DFT results

formula  symmetry  functional  result
Ra<sub>2</sub>ThTiO<sub>6</sub>  Fm-3m  r2SCAN meta-GGA  conventional cell volume 636.0 Å³; number of atoms in the cell 40
Nb2Mn  I4/mcm  HSE06 hybrid DFT  unit-cell volume 204.7 Å³; number of formula units Z 4; volume per atom 17.06 Å³
Ni<sub>3</sub>Al<sub>5</sub>  C2/m  PET-OMat-S (machine-learned potential)  volume of the unit cell (Z = 2) 213.0 Å³
Sn<sub>2</sub>SiGeO<sub>6</sub>  C2/m  r2SCAN+D3(BJ)  unit-cell volume 241.9 Å³; number of formula units Z 2; volume per atom 12.10 Å³